Calculated properties

## ordered ScSe₀.₇₅S₀.₂₅ (No. 221)
DFT-LDA results
formation enthalpy: -1.87 eV atom⁻¹